crystal	space group	system	functional	remark	result
ScMgZr2N	P4/mmm	-	r²SCAN	-	field gradient Vzz (Sc) -5.64 ×10²¹ V/m²; field gradient's asymmetry (Sc) 0.00; quadrupole coupling size (Sc) 30.0 MHz; highest NQR line (Sc) 6.43 MHz; field gradient Vzz (Mg) -0.12 ×10²¹ V/m²; field gradient's asymmetry (Mg) 0.00
non-crystalline LaBaOx (La:Ba = 56:44)	-	-	r2SCAN+rVV10	a learned potential made the glass	density 5.806 g/cm³; Young's modulus 51.376 GPa; mean coordination of the cations 5.779; mean bond length 2.549 Å; formation energy -3.288 eV/atom
CrEuF6	Fm-3m, cubic	-	r2SCAN+U	-	effective density of valence states at 300 K 3.5e+21 per cm³; distance to the next valence band of its spin 0.00 eV; distance to the valence top of the other spin 2.20 eV
Sc4AsS2	Cmcm, orthorhombic	-	r²SCAN	-	field gradient Vzz (As) 9.42 ×10²¹ V/m²; field gradient's asymmetry (As) 0.69; quadrupole coupling size (As) 70.9 MHz; highest NQR line (As) 38.2 MHz; field gradient Vzz (S) -1.26 ×10²¹ V/m²; field gradient's asymmetry (S) 0.37
orthorhombic LuLaO3	-	1s core orbital of oxygen	HSE06	-	binding energy from the valence band top 526.07 eV
MgB2H8	P42nm, tetragonal	hole transport	r2SCAN + spin-orbit coupling	-	Seebeck coefficient at 900 K (doping 1e+18 per cm³) 856 μV/K; Seebeck coefficient at 900 K (doping 1e+19 per cm³) 658 μV/K; Seebeck coefficient at 900 K (doping 1e+20 per cm³) 459 μV/K; Seebeck coefficient at 900 K (doping 1e+21 per cm³) 260 μV/K
cubic antiperovskite BiSr3N	-	point defect Tb_Sr	HSE06	4f levels left out	transition level above valence band (+1/0) 0.92 eV; transition level below conduction band (+1/0) 0.00 eV
interface between Cd and CdTe (001)	-	-	r²SCAN	-	interface energy 0.452 J/m²
SrPd4As2	P42/mnm	-	r2SCAN with the coupling to phonons	-	Sommerfeld coefficient γ in r2SCAN 8.98 mJ/(mol K²)
Ga2Co	P4/mmm, tetragonal	ε_biax = +2% in the (110) plane	rMGGAC	-	density of states within about 0.2 eV of the Fermi level 0.534 states/eV per atom; mean Fermi velocity 5.351 10⁵ m/s
rhombohedral CdCN2 (01-12)/cubic Si (100)	-	-	r2SCAN+rVV10	-	work of separation 1.42 J/m²; shortest distance across 1.79 Å; interface dipole -1.44 eV
ScNb2Zn6	P6/mmm	-	r²SCAN	-	site moments (Sc) 0.14 μB; site moments (Nb) 0.09 μB
2H-FeAgO2	-	-	HSE06	-	sizes of the largest moments within atomic spheres (Fe) 4.05 μB; sizes of the largest moments within atomic spheres (O) 0.28 μB
BeI2O6	C2/c, monoclinic	-	r2SCAN+rVV10 shifted to the HSE06 gap	-	refractive index at 589 nm (at 9° from c) 1.88; refractive index at 589 nm (along b) 1.93; refractive index at 589 nm (nearly perpendicular to the bc plane) 2.06
ZnBe4Ru	F-43m, cubic	-	r²SCAN	-	formation energy -0.21 eV per atom
SnZnPdRu	Pmmm, orthorhombic	-	r²SCAN	-	formation energy -0.28 eV per atom
Ga7BiAg8O16	P1, triclinic	(120) facet	r²SCAN	-	surface energy 0.81 J/m²
InMn2CsBr6	C2/c, monoclinic	-	r2SCAN+U+rVV10	-	formation energy -1.26 eV per atom
CdPbTl4O8	R3m, rhombohedral	-	r²SCAN	-	resistivity times mean free path along worst axis 897 ×10⁻¹⁶ Ω m²
ordered In0.2Al0.8P	I-4, tetragonal	-	HSE06	-	formation energy -0.65 eV per atom
Ru2WV3	P4/mmm, tetragonal	-	SG4	-	calculated band gap 0.00 eV
K2MnVCl6	P21/c	-	r2SCAN+U	-	magnetisation 0.38 T
Mn2F7	C2/c	-	r2SCAN+U+rVV10 shifted to the HSE06 gap	-	calculated onset above band gap 0.00 eV; onset of direct absorption at 10 per μm 0.57 eV; efficiency of an ideal solar cell 0.5 μm thick by direct absorption 14.0 %
C10H6F4I2N2S	P-1, triclinic	-	r2SCAN+rVV10	-	energy above hull 338 meV/atom; cohesive energy 4.69 eV/atom; density 2.61 g/cm³; formation energy with spin-orbit coupling -0.283 eV/atom
orthorhombic SnS	Pnma, orthorhombic	point defect Li_Sn, in the growth limit that most favours this defect	r2SCAN+rVV10 with HSE06 band edges	-	formation energy with Fermi level in mid gap 0.41 eV
L12 CdPt3	-	-	r²SCAN	-	volume 16.1 Å³ per atom
cubic HfRu (110)/cubic Ge (110)	-	-	r2SCAN+rVV10	-	shortest distance across 2.51 Å; interface dipole -0.19 eV
molybdomenite (PbSeO3)	-	n-type conduction	HSE06 + spin-orbit coupling	-	highest power factor over relaxation time (300 K) 3.8 ×10¹⁰ W/(m K² s); highest power factor over relaxation time (600 K) 9.6 ×10¹⁰ W/(m K² s); highest power factor over relaxation time (900 K) 19 ×10¹⁰ W/(m K² s)
spinel Sc2ZnO4	-	point defect O_i, in the growth limit that most favours this defect	r2SCAN with HSE06 band edges	further charges may be stable	formation energy with Fermi level at valence band top (charge +1) 1.83 eV; formation energy with Fermi level at valence band top (charge 0) 2.95 eV; formation energy with Fermi level at valence band top (charge -1) 6.22 eV; formation energy with Fermi level at valence band top (charge -2) 9.13 eV
SnCaS2	P21/c, monoclinic	-	r²SCAN	-	energy above hull 41 meV/atom; cohesive energy 4.25 eV/atom; density 3.81 g/cm³; formation energy with spin-orbit coupling -1.428 eV/atom
Ce11O20	P-1	-	r²SCAN	the magnetic order is undecided	largest atomic moment 0.50 μB; magnetisation 0.10 T; lead of parallel spins over the best other order 3 meV per magnetic atom
Ga2IrSc5	I4/mcm, tetragonal	-	r²SCAN	-	nearest neighbours (Ga–Ga) 2.43 Å; nearest neighbours (Sc–Ga) 2.74 Å; nearest neighbours (Sc–Ir) 2.89 Å